Computed values

| formula | symmetry | theory | remark | result |
|---|---|---|---|---|
| RhTe(10-10)/BeS(110) Schottky contact | - | r2SCAN+rVV10 with HSE06 band edges | this method failed a lab check: a barrier's change between two metals on one substrate | φBn 1.64 eV; φBp 2.44 eV |
| InMgAgSe3 | Cm, no. 8 | r2SCAN and r2SCAN+rVV10 | - | maximum polar-mode LO frequency ωLO 323 cm^-1 |
| Y4GaN5 | C2/m | LDA | doubtful: it includes the strain energy of another functional's geometry | heat of formation -1.87 eV/atom |
| P-3m1 Er2O2Se(01-11) on P-3m1 AgScSe2(10-12), fit 4 | - | r2SCAN+rVV10 | - | work of separation per unit area 0.644 J m-2; shortest film–substrate distance 2.06 Å; potential step due to the interface dipole -0.780 eV |